DFT-r2SCAN gives the (101̄0) Ti₂PtAl₃ surface (space group P6₃/mmc, hexagonal) (4.5 Å slab) a density of states within about 0.2 eV of the Fermi level of 0.780 states/eV per atom, a spin polarisation near the Fermi level of 7.96 % and a largest spin moment on one atom of 0.736 μB.
DFT-PBEsol gives Ga₂At₃ (space group I4₁/amd, tetragonal) (ε_biax = -0.75% in the (110) plane) (remark: doubtful) a density of states within about 0.2 eV of the Fermi level of 0.142 states/eV per atom.
mBEEF gives LaPdCuZn (space group R3m, rhombohedral) (ε_biax = -3.6% in the (112̄0) plane) a density of states within about 0.2 eV of the Fermi level of 0.518 states/eV per atom and a mean Fermi velocity of 5.296 10⁵ m/s.
r2SCAN+SOC gives CaMgLaAg (space group P4mm, tetragonal) a density of states within about 0.2 eV of the Fermi level of 0.804 states/eV per atom.